When IrGaS [Pmn21] is calculated with SOGGA, the volume of the unit cell is 94.47 Å³ and the number of atoms in the cell is 6.
When HfZrO4 [P-4m2] is calculated with PBE, the volume of the unit cell is 68.31 Å³ and the number of atoms in the cell is 6.